DFT results

crystal & symmetry & case & method & calculated band gap [eV] \\
\hline
Al5P2As3 & I-4m2, tetragonal & biaxially strained by -2% in the (110) plane & MGGAC & 2.09 \\